DFT results

r2SCAN gives tetragonal Ni<sub>2</sub>Pt<sub>9</sub>Au (P4/mmm, no. 123) a calculated bandgap energy of 0.00 eV.